DFT results

According to r2SCAN, TiPt12In3 (P4/mmm) has a calculated band gap E<sub>g</sub> of 0.0 eV.